* NbMoFe4 (F-43m): r2SCAN meta-GGA formation energy per atom 0.04 eV atom⁻¹